SrAl₂As₂ (space group P6₃/mmc, hexagonal) by r2SCAN => cell volume per atom 24.8 Å³ per atom